1. AgGa<sub>2</sub>AsSe<sub>2</sub> in No. 119, temp. 300 K: r2SCAN+rVV10 frequency below which heat is carried (50%) 56 cm-1, frequency below which heat is carried (90%) 148 cm-1
2. Ir2InGa in P4/mmm: HSE12s+SOC density of states within about 0.2 eV of the Fermi level 0.254 states/eV per atom, mean Fermi velocity 8.502 10⁵ m/s
3. C<sub>24</sub>H<sub>24</sub>MnN<sub>6</sub>O<sub>10</sub> in No. 2: r2SCAN+rVV10 other spins edge below the valence band top 1.88 eV, other spins edge above the conduction band bottom 0.10 eV
4. orthorhombic LaYO<sub>3</sub> (001)/cubic FeSi (110) interface: r2SCAN+rVV10 work of separation 2.01 J/m², shortest distance across 1.68 Å, interface dipole -3.58 eV
5. Ba3Dy2P4S16 in Pbcn: optB88-vdW energy of formation -1.28 eV per atom
6. tetragonal SnO in No. 129, interstitial chromium (Cr<sub>i</sub>) diffusion, charge state 0, unpaired electrons: 2: HSE06 (remark: At the lowest form or the saddle a carrier is only weakly bound, and spreads over much of the supercell; If the spin changes on the way, to 4 unpaired electrons, the barrier in r2SCAN in the smaller cell could be as low as 1.52 eV) migration barrier (within the (0 0 1) plane) 2.13 eV
7. LaAg<sub>2</sub>Al<sub>3</sub> in No. 191, neutral silver vacancy, 36-site supercell, all Δμ = 0 relative to the elemental phases: BLYP (remark: doubtful: it includes the strain energy of another functional's geometry) defect formation energy 0.08 eV
8. Pt in No. 225, spin-restricted: r2SCAN energy of formation 0.00 eV per atom